Calculated properties

compound  symmetry  theory  remark  log-log slope of magnetic moment versus volume  hydrostatic bulk modulus [GPa]
TiTaFe2  Fm-3m  r2SCAN  -  4.10  167
ScMn6P4  P-6m2  r2SCAN  -  1.35  118
Cr1 O6 Pt1 Ti1  P42nm  r2SCAN  -  1.20  249
Cr3 Rh2 Ru1  P4/mmm  r2SCAN  -  1.37  186
GdTiGe  P4/nmm  r2SCAN  -  0.14  86.2
Rh6 Ru1 Ti1  P4/mmm  r2SCAN  -  2.82  266
Ca3LaMg4  P4/mmm  r2SCAN  -  1.24  28.0
YNi4Cu  P-6m2  r2SCAN  -  1.93  156
Au1 Mn1 Zr6  I4/mmm  r2SCAN  -  1.16  98.5
MnCoCuZn  F-43m  r2SCAN  -  0.49  140
V2CSb  R-3m  r2SCAN  -  3.08  148
Ba4AuIn  C2/c  r2SCAN  -  -2.46  13.2
Co8 Mo1 Zr3  R3m  r2SCAN  -  1.75  170
Ir1 Mn2 Ru1 Si2 Ti2  P-4m2  r2SCAN  -  2.12  250
Co1 Ga1 Sc1  P-62m  r2SCAN  -  2.44  107
La2 P1 Rh6  Fm-3m  r2SCAN  -  25.5  157
Mn3 Ru1 Ti4  P4/mmm  r2SCAN  -  4.44  120
Dy1 Sb1 Sc1  P4/nmm  r2SCAN+rVV10  4f moments left out  2.00  76.8
Sn2 Ti1 V5  P-4m2  r2SCAN  -  2.25  116
V2Co3Ru  Cmmm  r2SCAN  -  2.60  206
Y3MgAl  Cmcm  r2SCAN  -  0.13  51.9
Nb1 Ti1 Zr6  I4/mmm  r2SCAN  -  4.11  87.6
α-Co2Si  -  r2SCAN  -  1.49  232
Co1 Fe2 Pt6  Fmmm  r2SCAN  -  0.38  232